Compound  Symmetry  Theory  Result
TaOs3  Pm-3m  r²SCAN  conventional cell volume (Z = 1) 59.60 Å³
cubic scandium(III) fluoride  -  r2SCAN+rVV10  volume of the conventional unit cell 65.08 Å³; number of formula units Z 1
NaSrBi  P-62m  PET-OMAD-S (machine-learned potential)  unit cell volume 293.0 Å³; number of formula units Z 3
HgGa4As4Se  R3m  SCAN+rVV10  conventional cell volume (hexagonal axes, Z = 3) 707.6 Å³
Hf2ZrTiO8  I-4  PET-OMat-S (machine-learned potential)  volume of the unit cell 267.3 Å³; number of formula units Z 2
Ag15AlSn7TcSe8S16  P1  r2SCAN+rVV10  volume of the unit cell 1182 Å³; number of formula units Z 1
cubic rubidium hexaiodotellurate(IV)  -  HSEsol  unit cell volume (36 atoms) 1534 Å³
CsHg2Br4  P1  r2SCAN+rVV10  cell volume (14 atoms) 514.2 Å³
InTe2Se  P21/m  rev-vdW-DF2  volume of the conventional unit cell (8 atoms) 238.6 Å³
WMo2Si2C5  P3m1  SevenNet-l3i5 (machine-learned potential)  unit cell volume (10 atoms) 117.1 Å³
CaSO4 (anhydrous calcium sulfate)  Pmn21  LDA  volume of the unit cell 145.1 Å³; number of formula units Z 2
Hf4Fe3Ir  P4/mmm  GGA-PBEsol  volume of the unit cell 123.9 Å³; number of formula units Z 1; volume per atom 15.48 Å³
NiS (nickel sulphide)  Pm-3m  r²SCAN  cell volume V 873.0 Å³; number of atoms in the cell 60; volume per atom 14.55 Å³
CrPt2Ni  P4/mmm  HSE06  conventional cell volume 56.14 Å³; number of atoms in the cell 4
SrGeTeS6  P312  PET-OMAD-S (machine-learned potential)  unit-cell volume 219.9 Å³; number of atoms in the cell 9
C4H10CdCl4F6N2  C2/c  r2SCAN+rVV10  unit cell volume (Z = 4) 1287 Å³
SrIn8Bi6  R-3  r2SCAN+rVV10  unit cell volume (hexagonal axes, Z = 3) 1469 Å³; volume per atom 32.65 Å³
TiAgZn  P-6m2  r2SCAN-L  volume of the unit cell (Z = 1) 48.35 Å³
wolframite-type MgWO4  P2/c  r²SCAN  cell volume 131.3 Å³; number of formula units Z 2; volume per atom 10.94 Å³
Rb2PdH4  P42/mnm  BLYP  conventional cell volume 321.9 Å³; number of atoms in the cell 14; volume per atom 22.99 Å³
FeCoPd2  Fm-3m  EAM (force field)  unit cell volume (16 atoms) 209.6 Å³
IrCr2PO8  Cmmm  GGA-PBEsol  unit cell volume (Z = 2) 220.7 Å³; volume per atom 9.195 Å³
AuInAg2  P4/mmm  r²SCAN  conventional cell volume 74.87 Å³; number of formula units Z 1; volume per atom 18.72 Å³
Nb2Ru2In  Cmcm  r²SCAN  unit cell volume (Z = 4) 328.6 Å³
CaYGaSe4  Pnma  r2SCAN+rVV10  conventional cell volume 784.3 Å³; number of formula units Z 4; volume per atom 28.01 Å³
ZnSe (zinc monoselenide)  -  GGA-PBEsol  volume of the unit cell 179.2 Å³; number of formula units Z 4
BaLa2MnS5  I4/mcm  GGA-PBE  conventional cell volume 881.6 Å³; number of atoms in the cell 36
InGaSe2  R3m  LDA  volume of the conventional unit cell (hexagonal axes) 309.3 Å³; number of formula units Z 3
Pt2PdAu3  P-3m1  PET-OMAD-S (machine-learned potential)  unit cell volume (Z = 2) 189.8 Å³; volume per atom 15.81 Å³
Mn2Co3Ga  P-3m1  MACE-MPA-0 (machine-learned potential)  conventional cell volume 142.2 Å³; number of formula units Z 2; volume per atom 11.85 Å³
Ni3ZnAl2  P4/mmm  r²SCAN  cell volume 70.08 Å³; number of atoms in the cell 6
AgCuGa2Te3Se  P1  r²SCAN  volume of the unit cell (8 atoms) 219.9 Å³